{"formula": "CdTe2", "sg": "Pbca", "xc": "r2SCAN+rVV10", "total magnetic moment per atom [μB per atom]": 0.0}
{"formula": "rhombohedral AlCr3ZnMnSe8", "sg": "R3m, rhombohedral", "xc": "HSE12", "total magnetic moment per atom [μB per atom]": 1.0}
{"formula": "monoclinic Hg3O2BF4I2", "sg": "P21/c, monoclinic", "xc": "r2SCAN+rVV10", "total magnetic moment per atom [μB per atom]": 0.0}
{"formula": "tetragonal Ba2LaCu3O7 (La-123)", "sg": "P4mm, tetragonal", "xc": "r2SCAN", "total magnetic moment per atom [μB per atom]": 0.0}
{"formula": "monoclinic CuAu3Re", "sg": "C2/c, monoclinic", "case": "-3% biaxial strain in the (100) plane", "xc": "N12", "remark": "doubtful: the cells may differ in a second way, such as a distortion that only some of them made, so their differences needn't come from the stated change", "total magnetic moment per atom [μB per atom]": 0.1}
{"formula": "monoclinic MoW3Tl2O12", "sg": "C2/m, monoclinic", "xc": "r2SCAN+U", "total magnetic moment per atom [μB per atom]": 0.1}
{"formula": "Ti47AuIn16", "sg": "Cm", "xc": "r2SCAN", "remark": "the magnetic order is undecided", "total magnetic moment per atom [μB per atom]": 0.0}
{"formula": "Ir3Rh", "case": "(0001) film, about 11 Å thick, with Co for the outermost Ir", "xc": "r2SCAN", "total magnetic moment per atom [μB per atom]": 0.9}
{"formula": "triclinic HMnCl3", "sg": "P-1, triclinic", "xc": "rVV10", "remark": "not the ground state", "total magnetic moment per atom [μB per atom]": 1.0}
{"formula": "La3CuGe2", "sg": "Pnma", "xc": "r2SCAN", "total magnetic moment per atom [μB per atom]": 0.3}
{"formula": "tetragonal Sn3Sc7N2", "sg": "I4/mmm, tetragonal", "xc": "r2SCAN", "total magnetic moment per atom [μB per atom]": 0.0}
{"formula": "monoclinic GeSiTe3", "sg": "P21/c, monoclinic", "xc": "r2SCAN+rVV10", "total magnetic moment per atom [μB per atom]": 0.0}
{"formula": "ScInSe3", "sg": "R3m", "xc": "r2SCAN+rVV10", "total magnetic moment per atom [μB per atom]": 0.0}
{"formula": "cubic Zn3NaRb4F12", "sg": "Im-3m, cubic", "xc": "r2SCAN", "total magnetic moment per atom [μB per atom]": 0.1}
{"formula": "tetragonal Mn4CrTi3", "sg": "P4/mmm, tetragonal", "xc": "PBEsol", "total magnetic moment per atom [μB per atom]": 0.1}
{"formula": "cubic NiLaSi", "sg": "P213, cubic", "xc": "r2SCAN", "total magnetic moment per atom [μB per atom]": 0.0}
{"formula": "monoclinic Pt2Pd3Co4", "sg": "C2/m, monoclinic", "case": "on the lattice of Co4Pd3Ni2", "xc": "r2SCAN", "total magnetic moment per atom [μB per atom]": 1.1}
{"formula": "orthorhombic PtNiCo2La2", "sg": "Pmma, orthorhombic", "case": "1 + 1 superlattice", "xc": "r2SCAN", "total magnetic moment per atom [μB per atom]": 0.4}
{"formula": "La3Zn2Al", "sg": "P-3m1", "xc": "r2SCAN", "total magnetic moment per atom [μB per atom]": 0.0}
{"formula": "monoclinic Ga12CdCs4Sb6P4", "sg": "Cm, monoclinic", "xc": "r2SCAN", "total magnetic moment per atom [μB per atom]": 0.0}
{"formula": "monoclinic TbFCl2", "sg": "C2/c, monoclinic", "xc": "TASK", "total magnetic moment per atom [μB per atom]": 1.5}
{"formula": "tetragonal AgBaSb", "sg": "I41md, tetragonal", "xc": "r2SCAN+rVV10", "total magnetic moment per atom [μB per atom]": 0.0}
{"formula": "orthorhombic PtCa2Si", "sg": "Cmcm, orthorhombic", "xc": "r2SCAN", "total magnetic moment per atom [μB per atom]": 0.0}
{"formula": "trigonal MoTaTi", "sg": "P3m1, trigonal", "xc": "r2SCAN", "total magnetic moment per atom [μB per atom]": 0.0}
{"formula": "CoCaSb2", "case": "(101)-cut slab, about 8 Å thick (on the ordered crystal's own axes), with Bi for the outermost Sb", "xc": "TASK", "total magnetic moment per atom [μB per atom]": 0.4}
{"formula": "KAc2OsSe6", "sg": "Fm-3m", "xc": "WC", "total magnetic moment per atom [μB per atom]": 0.1}
{"formula": "monoclinic Np2O5 (neptunium pentoxide)", "sg": "P2/c, monoclinic", "xc": "r2SCAN+U", "total magnetic moment per atom [μB per atom]": 0.6}
{"formula": "orthorhombic IrNi4Ca", "sg": "Cmmm, orthorhombic", "xc": "r2SCAN", "total magnetic moment per atom [μB per atom]": 0.4}
{"formula": "tetragonal FeNaKGeO4", "sg": "I-4, tetragonal", "xc": "r2SCAN+U", "remark": "the magnetic order is undecided", "total magnetic moment per atom [μB per atom]": 0.5}
{"formula": "rhombohedral CrAuS2", "sg": "R-3m, rhombohedral", "case": "+1% biaxial strain in the (10-10) plane", "xc": "HSE06", "total magnetic moment per atom [μB per atom]": 0.0}
{"formula": "orthorhombic FeZnMg14O16", "sg": "Pmmm, orthorhombic", "xc": "r2SCAN+U", "total magnetic moment per atom [μB per atom]": 0.0}
{"formula": "HoNi5B2", "sg": "Immm", "xc": "r2SCAN+rVV10", "remark": "4f moments left out", "total magnetic moment per atom [μB per atom]": 0.0}